With DFT-r2SCAN, we obtain for Ru5Zr3B2 [P4/mbm, tetragonal] an unscreened Drude ħω_p of 3.46 eV, a minimum unscreened plasma energy over polarizations of 3.31 eV, a lowest bulk plasmon energy of 14.42 eV, a solar absorptance of an opaque sample of 46 %, a luminous transmittance of a 10 nm thick film of 17 % and an energy width ΔE of the hyperbolic window of 0.00 eV.

With DFT-r2SCAN, we obtain for W3Ta4Ti [Pmmm, orthorhombic] an unscreened Drude ħω_p of 5.83 eV, a minimum unscreened plasma energy over polarizations of 4.73 eV, a lowest bulk plasmon energy of 14.76 eV, a plasmonic quality factor −ε1/ε2 at 633 nm of 0.15, a solar absorptance of an opaque sample of 36 % and a luminous transmittance of a 10 nm thick film of 28 %.

With r²SCAN+rVV10, we obtain for ZnMgBa2Sb4 [I-4m2, tetragonal] an unscreened Drude ħω_p of 3.29 eV, a minimum unscreened plasma energy over polarizations of 0.20 eV, a lowest bulk plasmon energy of 12.10 eV, a solar absorptance of an opaque sample of 56 %, a luminous transmittance of a 10 nm thick film of 56 % and an energy width ΔE of the hyperbolic window of 1.19 eV.

Calculations on Ga3AgLa [I4mm, tetragonal] with DFT-r2SCAN yield an unscreened Drude ħω_p of 4.32 eV, a minimum unscreened plasma energy over polarizations of 3.55 eV, a lowest bulk plasmon energy of 13.08 eV, a plasmonic quality factor −ε1/ε2 at 633 nm of 0.27, a solar absorptance of an opaque sample of 38 % and a luminous transmittance of a 10 nm thick film of 21 %.

Calculations on LaB6 [Pm-3m, cubic] with DFT-r2SCAN yield an unscreened Drude ħω_p of 5.54 eV, a lowest bulk plasmon energy of 1.77 eV, a transparency bandwidth above the plasmon resonance of 0.22 eV, a solar absorptance of an opaque sample of 45 %, a luminous transmittance of a 10 nm thick film of 66 % and an average interband ε₂ between 800 and 2500 nm of 1.1. In the lab, it shows a plasma energy of 4.3 eV (single crystal, unscreened, interband contribution separated, reflectivity).

Calculations on GaSr [Cmcm, orthorhombic] with DFT-r2SCAN yield an unscreened Drude ħω_p of 2.71 eV, a minimum unscreened plasma energy over polarizations of 2.33 eV, a lowest bulk plasmon energy of 10.71 eV, a plasmonic quality factor −ε1/ε2 at 633 nm of 0.03, a solar absorptance of an opaque sample of 52 % and a luminous transmittance of a 10 nm thick film of 37 %.

Calculations on Mo3TiAs4 [Pm, monoclinic] with DFT-r2SCAN yield an unscreened Drude ħω_p of 2.62 eV, a minimum unscreened plasma energy over polarizations of 2.18 eV, a lowest bulk plasmon energy of 21.29 eV, a solar absorptance of an opaque sample of 47 %, a luminous transmittance of a 10 nm thick film of 26 % and an energy width ΔE of the hyperbolic window of 0.00 eV.

Calculations on Ga4AgCu3Sr2 [P-4m2, tetragonal] with DFT-r2SCAN yield an unscreened Drude ħω_p of 5.49 eV, a minimum unscreened plasma energy over polarizations of 4.17 eV, a lowest bulk plasmon energy of 12.26 eV, a plasmonic quality factor −ε1/ε2 at 633 nm of 1.4, a solar absorptance of an opaque sample of 26 % and a luminous transmittance of a 10 nm thick film of 35 %.

With DFT-r2SCAN, we obtain for Al2PdCa [Cmcm, orthorhombic] an unscreened Drude ħω_p of 5.08 eV, a minimum unscreened plasma energy over polarizations of 4.05 eV, a lowest bulk plasmon energy of 13.40 eV, a plasmonic quality factor −ε1/ε2 at 633 nm of 0.24, a solar absorptance of an opaque sample of 38 % and a luminous transmittance of a 10 nm thick film of 34 %.

With r²SCAN+rVV10, we obtain for Ba4N2F [R-3m] an unscreened Drude ħω_p of 1.72 eV, a minimum unscreened plasma energy over polarizations of 0.64 eV, a lowest bulk plasmon energy of 0.94 eV, a transparency bandwidth above the plasmon resonance of 0.72 eV, a solar absorptance of an opaque sample of 77 % and a luminous transmittance of a 10 nm thick film of 61 %.

With DFT-r2SCAN, we obtain for Mg6LaGe2 [P4/mmm, tetragonal] an unscreened Drude ħω_p of 3.98 eV, a minimum unscreened plasma energy over polarizations of 3.82 eV, a lowest bulk plasmon energy of 12.62 eV, a plasmonic quality factor −ε1/ε2 at 633 nm of 0.36, a solar absorptance of an opaque sample of 32 % and a luminous transmittance of a 10 nm thick film of 17 %.

Calculations on Mg3Cu2Ga9 [Immm] with DFT-r2SCAN yield an unscreened Drude ħω_p of 6.06 eV, a minimum unscreened plasma energy over polarizations of 5.26 eV, a lowest bulk plasmon energy of 14.18 eV, a plasmonic quality factor −ε1/ε2 at 633 nm of 0.43, a solar absorptance of an opaque sample of 27 % and a luminous transmittance of a 10 nm thick film of 11 %.

With DFT-r2SCAN, we obtain for Pd3Ti2 [Cmcm, orthorhombic] an unscreened Drude ħω_p of 3.06 eV, a minimum unscreened plasma energy over polarizations of 2.70 eV, a solar absorptance of an opaque sample of 47 %, a luminous transmittance of a 10 nm thick film of 23 % and an average interband ε₂ between 800 and 2500 nm of 33.

Calculations on Au8Ag2Nb [C2/m, monoclinic] with DFT-r2SCAN yield an unscreened Drude ħω_p of 2.77 eV, a minimum unscreened plasma energy over polarizations of 2.16 eV, a solar absorptance of an opaque sample of 37 %, a luminous transmittance of a 10 nm thick film of 12 %, an energy width ΔE of the hyperbolic window of 0.00 eV and an average interband ε₂ between 800 and 2500 nm of 43.

Calculations on Ga3Pt4PdBa2 [P-4m2, tetragonal] with DFT-r2SCAN yield an unscreened Drude ħω_p of 3.93 eV, a minimum unscreened plasma energy over polarizations of 2.10 eV, a lowest bulk plasmon energy of 11.82 eV, a plasmonic quality factor −ε1/ε2 at 633 nm of 0.13, a solar absorptance of an opaque sample of 41 % and a luminous transmittance of a 10 nm thick film of 34 %.

Calculations on GaPt6La2Si [Pmmn, orthorhombic] with DFT-r2SCAN yield an unscreened Drude ħω_p of 3.54 eV, a minimum unscreened plasma energy over polarizations of 3.20 eV, a lowest bulk plasmon energy of 12.12 eV, a plasmonic quality factor −ε1/ε2 at 633 nm of 0.06, a solar absorptance of an opaque sample of 42 % and a luminous transmittance of a 10 nm thick film of 26 %.